Formula	Space group	Functional	Result
AlPt2Mg2	Immm, orthorhombic	r2SCAN	energy above hull (E_hull) 14 meV per atom; crystal binding energy relative to isolated atoms 4.59 eV per atom; electronic DOS g(EF) 0.29 per eV per atom; bare electronic specific heat coefficient γ 3.45 mJ/(mol K²); mass per unit volume 8.97 g cm⁻³; formation energy with SOC -0.891 eV per atom
CrFeRh4Ga2	P4/mmm	r2SCAN	energy above hull (E_hull) 0.0 meV per atom; crystal binding energy relative to isolated atoms 4.98 eV per atom; electronic DOS g(EF) 0.24 per eV per atom; bare electronic specific heat coefficient γ 4.56 mJ/(mol K²); mass per unit volume 10.13 g cm⁻³
AlYSi	I41md, tetragonal	r2SCAN	energy above hull (E_hull) 0.0 meV per atom; crystal binding energy relative to isolated atoms 4.80 eV per atom; electronic DOS g(EF) 0.07 per eV per atom; bare electronic specific heat coefficient γ 0.48 mJ/(mol K²); mass per unit volume 3.93 g cm⁻³
Sc5Se5S2	C2/m, monoclinic	r2SCAN	energy above hull (E_hull) 74 meV per atom; crystal binding energy relative to isolated atoms 5.19 eV per atom; electronic DOS g(EF) 0.20 per eV per atom; bare electronic specific heat coefficient γ 5.8 mJ/(mol K²); mass per unit volume 4.44 g cm⁻³
CrHf10Sb5	I422, tetragonal	r2SCAN	energy above hull (E_hull) 5 meV per atom; crystal binding energy relative to isolated atoms 5.48 eV per atom; electronic DOS g(EF) 0.68 per eV per atom; bare electronic specific heat coefficient γ 25.4 mJ/(mol K²); mass per unit volume 12.04 g cm⁻³; formation energy with SOC -0.489 eV per atom
Ga6Cu4Ba	P-6m2, hexagonal	r2SCAN	energy above hull (E_hull) 83 meV per atom; crystal binding energy relative to isolated atoms 3.36 eV per atom; electronic DOS g(EF) 0.28 per eV per atom; bare electronic specific heat coefficient γ 7.2 mJ/(mol K²); mass per unit volume 7.29 g cm⁻³
Hf4GeAs3	P-3m1	r2SCAN	energy above hull (E_hull) 0.0 meV per atom; crystal binding energy relative to isolated atoms 5.79 eV per atom; electronic DOS g(EF) 0.32 per eV per atom; bare electronic specific heat coefficient γ 6.08 mJ/(mol K²); mass per unit volume 10.57 g cm⁻³; formation energy with SOC -1.048 eV per atom
ZnZr5Ge3	P63/mcm, hexagonal	r2SCAN	energy above hull (E_hull) 44 meV per atom; crystal binding energy relative to isolated atoms 5.38 eV per atom; electronic DOS g(EF) 0.64 per eV per atom; bare electronic specific heat coefficient γ 13.50 mJ/(mol K²); mass per unit volume 7.24 g cm⁻³
GaPt2BaSi	P4/nmm, tetragonal	r2SCAN	energy above hull (E_hull) 100 meV per atom; crystal binding energy relative to isolated atoms 5.06 eV per atom; electronic DOS g(EF) 0.64 per eV per atom; bare electronic specific heat coefficient γ 7.55 mJ/(mol K²); mass per unit volume 10.25 g cm⁻³; formation energy with SOC -0.856 eV per atom
ordered Hf0.125Zr0.875	Immm, orthorhombic	r2SCAN	energy above hull (E_hull) 37 meV per atom; crystal binding energy relative to isolated atoms 5.75 eV per atom; electronic DOS g(EF) 1.01 per eV per atom; bare electronic specific heat coefficient γ 2.39 mJ/(mol K²); mass per unit volume 7.34 g cm⁻³; formation energy with SOC 0.024 eV per atom
Hf6RhSn2	P-62m	r2SCAN	energy above hull (E_hull) 0.0 meV per atom; crystal binding energy relative to isolated atoms 6.07 eV per atom; electronic DOS g(EF) 0.61 per eV per atom; bare electronic specific heat coefficient γ 13.05 mJ/(mol K²); mass per unit volume 12.36 g cm⁻³; formation energy with SOC -0.501 eV per atom
Al3CrY3Ge2	P-62m, hexagonal	r2SCAN	energy above hull (E_hull) 0.0 meV per atom; crystal binding energy relative to isolated atoms 4.51 eV per atom; electronic DOS g(EF) 0.21 per eV per atom; bare electronic specific heat coefficient γ 4.59 mJ/(mol K²); mass per unit volume 5.02 g cm⁻³
Sc2Mg2AuCd3	P-4m2	r2SCAN	energy above hull (E_hull) 0.0 meV per atom; crystal binding energy relative to isolated atoms 2.67 eV per atom; electronic DOS g(EF) 0.34 per eV per atom; bare electronic specific heat coefficient γ 6.40 mJ/(mol K²); mass per unit volume 6.95 g cm⁻³; formation energy with SOC -0.416 eV per atom
InAuZrSc	P4mm, tetragonal	r2SCAN	energy above hull (E_hull) 71 meV per atom; crystal binding energy relative to isolated atoms 4.46 eV per atom; electronic DOS g(EF) 0.77 per eV per atom; bare electronic specific heat coefficient γ 7.20 mJ/(mol K²); mass per unit volume 8.96 g cm⁻³; formation energy with SOC -0.598 eV per atom
CaLaRhGe2	C2/m	r2SCAN	energy above hull (E_hull) 55 meV per atom; crystal binding energy relative to isolated atoms 4.71 eV per atom; electronic DOS g(EF) 0.54 per eV per atom; bare electronic specific heat coefficient γ 6.35 mJ/(mol K²); mass per unit volume 6.10 g cm⁻³
AgZr4Mg	P4/mmm, tetragonal	r2SCAN	energy above hull (E_hull) 33 meV per atom; crystal binding energy relative to isolated atoms 4.59 eV per atom; electronic DOS g(EF) 0.78 per eV per atom; bare electronic specific heat coefficient γ 11.04 mJ/(mol K²); mass per unit volume 6.17 g cm⁻³